Cd₈SeS₃Te₄ (C2, #5) / PET-OMat-S (machine-learned potential) / lowest optical phonon frequency at Γ (imaginary shown as negative): 31.61 cm⁻¹
BaPdZnIn (R3m) / hybrid DFT (HSE06) / lowest optical phonon frequency at Γ (imaginary shown as negative): 56.90 cm⁻¹
h-BN (P6₃/mmc, #194) / GFN1-xTB (tight binding) / lowest optical phonon frequency at Γ (imaginary shown as negative): 11.12 cm⁻¹
orthorhombic ZnGeN2 (Pna21), +2% uniaxial strain along [100], other dimensions held / DFT (r2SCAN) / lowest optical phonon frequency at Γ (imaginary shown as negative): 130.3 cm⁻¹ / one-third of the trace of the high-frequency dielectric tensor: 5.599 / polarization-averaged long-wavelength refractive index: 2.366 [measured: ZnGeN2 (Pna21): refractive index 2.34 (film, at 632.8 nm, in the basal plane, TM guided mode, assumed to be n_y)]
YFrTe₂ (P6₃/mmc, #194) / DFT (PBEsol) / lowest optical phonon frequency at Γ (imaginary shown as negative): 29.40 cm⁻¹
IrCe (P6₃/mmc, #194) / PET-OMat-S (machine-learned potential) / lowest optical phonon frequency at Γ (imaginary shown as negative): 93.30 cm⁻¹
SrO₂ (Cmcm, #63), uniaxially strained by +2.25% along [001], zero transverse strain / DFT (r2SCAN) / lowest optical phonon frequency at Γ (imaginary shown as negative): 92.30 cm⁻¹ / one-third of the trace of the high-frequency dielectric tensor: 2.656 / polarization-averaged long-wavelength refractive index: 1.630
InAuPd₄ (C2/m, #12) / DFT (r2SCAN) / lowest optical phonon frequency at Γ (imaginary shown as negative): 94.37 cm⁻¹